Simulation summary

Compound  Space group  Case  Theory  Remark  Static ε<sub>r</sub>  lab value
C<sub>7</sub>Ge<sub>5</sub>Ti<sub>2</sub>  R3m  +2.4% biaxial strain in the (0001) plane  r2SCAN  -  15.3  -
CaGa2O4  Pna21  -  r²SCAN+D4  -  11.6  CaGa2O4 (phase not stated): static permittivity 10.6 (ceramic, microwave frequency, sintered at 1275 C)
Bi<sub>2</sub>O<sub>7</sub>Si<sub>2</sub>  C2/m  at 12 GPa  r2SCAN  -  15.7  -
BaInLaO<sub>4</sub>  P2<sub>1</sub>/c  -  r2SCAN  -  22.3  -
Cs<sub>2</sub>F<sub>7</sub>Pa  C2/c  -  r2SCAN  -  10.9  -
In<sub>2</sub>P<sub>4</sub>SnZn  I-4  -  r2SCAN  -  12.8  -
BiP3O9  P21/c  -  r2SCAN  -  10.6  -
WSe2  P-6m2  -  r²SCAN and r²SCAN+rVV10  -  11.3  WSe2 (P63/mmc): static permittivity 16 (in the basal plane)
Rb2LiIrBr6  P-3m1  -1.2% biaxial strain in the (11-20) plane  PBEsol  -  8.3  -
Mg<sub>3</sub>Se<sub>3</sub>TeZn  Cm  -  PBEsol  -  8.5  -
YAG (Al<sub>5</sub>O<sub>12</sub>Y<sub>3</sub>)  Ia-3d  -  r2SCAN  -  11.1  static permittivity 10.6 (garnet, single crystal, 289 K, at 20.2 GHz)
Au<sub>2</sub>MgO<sub>4</sub>Pt  P2/m  -  r2SCAN  -  13.0  -
La<sub>4</sub>Na<sub>2</sub>OS<sub>11</sub>Ta<sub>2</sub>  P1  at 3 GPa  r2SCAN  -  26.4  -
As<sub>4</sub>BeMgSi<sub>2</sub>  I-4  -  PBEsol  doubtful  12.7  -
Ti2Ni2GaSb  I-42d  -  r2SCAN  -  28.5  -
Ba2Sc2O5  P4/mmm  -  r²SCAN+D3(BJ)  -  24.5  -
N<sub>2</sub>SiSr  P2<sub>1</sub>/c  -  r2SCAN  -  14.5  -
Ag2CdSiTe3Se  Cm  -  r²SCAN and r²SCAN+rVV10  -  11.4  -
CsFr<sub>2</sub>I<sub>6</sub>K<sub>3</sub>  C2/m  -  PBEsol  -  5.7  -
MoO<sub>4</sub>Zn  C2/m  -  r2SCAN  -  9.7  MoO4Zn (P-1): static permittivity 8.67 (ceramic, microwave frequency)
IrSbZr  F-43m  -  PBEsol  -  22.1  -
Al<sub>2</sub>Cd<sub>2</sub>Se<sub>6</sub>Zn  P1  -  r2SCAN  -  8.9  -
Na2H4ScO4Cl  P4/nmm  -  PBEsol  -  7.4  -
HgMoO<sub>4</sub>  C2/c  +2.4% uniaxial strain along [100]  r2SCAN  -  12.7  -